First-principles data

With r²SCAN+rVV10, we obtain for the (01-1) surface of Ti3Te5 in P-1 (ending in Ti over 5 Te, Ti and 3 Ti) a work function of 3.62 eV.
Calculations on the (100) Ir2Mn surface in Cm (terminated by Ir over Mn) with r2SCAN yield a work function of 4.77 eV.
Calculations on the (100) UBC surface in Cmcm (9.0 Å slab) with r2SCAN yield a work function of 3.36 eV.
Calculations on a 2D form of ordered InSbS0.5Te2.5 (fixed Bi2Sb2STe5 cell) with r2SCAN yield a work function of 5.07 eV.
With r2SCAN, we obtain for a (11-20)-oriented film of Zn4RhIrSi2 (~8 Å thick) a work function of 4.89 eV.
Calculations on the (10-10) Nb6Zr surface in R-3 with r2SCAN yield a work function of 4.18 eV.
With r2SCAN, we obtain for the (100) surface of Sr3Nb4O12 in Im-3 (ending in 2 O over Nb4O4) a work function of 2.50 eV.
With r2SCAN, we obtain for the (001) AgCa2Si3 surface in Fmmm (terminated by 2 Ca over AgSi) a work function of 2.83 eV.